Formula  Symmetry  System  Theory  Remark  Surface energy [J/m2]
Ca2Sb  I4/mmm  (001) surface, ending in Ca over Sb  r2SCAN+rVV10  -  0.6
Al$_{2}$S$_{3}$(1 3 0) slab  Cc  -  r²SCAN  -  0.6
NbNiGe(0 1 3) slab  Pnma  spin-unpolarized  r²SCAN  -  2.2
RbThS$_{2}$(10$\bar{1}$1) slab  R$\bar{3}$m  -  r²SCAN  -  0.5
Sc$_{4}$GeS$_{3}$(1 0 0) slab  I4/mmm  5.2-Å-thick slab  r²SCAN  -  0.7
Pb$_{4}$ZrTi$_{3}$O$_{12}$(1 0 0) slab  I4mm  -  r²SCAN  -  0.8
orthorhombic LiO$_{2}$(1 0 1) slab  -  top layer O, then Li  r²SCAN  -  0.3
LaZn$_{2}$As$_{2}$(10$\bar{1}$1) slab  P$\bar{3}$m1  9.7-Å-thick slab  HSEsol  doubtful: it includes the strain energy of another functional's geometry  0.6
ErIr2Pt  P4/mmm  (212) surface  PBEsol  -  2.1
TaNb$_{2}$C$_{2}$(01$\bar{1}$5) slab  R$\bar{3}$m  -  r²SCAN  -  2.1
YBeGe$_{2}$(1 3 1) slab  Cmcm  -  r2SCAN+rVV10  -  0.8
BaZn$_{2}$Sn$_{2}$(1 1 0) slab  P4/nmm  -  r²SCAN  -  0.7
Co$_{4}$Pd$_{2}$Ni(11$\bar{2}$0) slab  R3m  5.1-Å-thick slab  r²SCAN  -  1.9
Y$_{2}$Mg$_{2}$Zn$_{15}$(0001) slab  R$\bar{3}$m  -  r²SCAN  -  1.1
BaMg$_{2}$Ge$_{2}$(1 0 0) slab  I4/mmm  6.9-Å-thick slab  PET-OMat-S (machine-learned potential)  -  0.8
PON(10$\bar{1}$1) slab  R32  -  r²SCAN  may be polar  1.6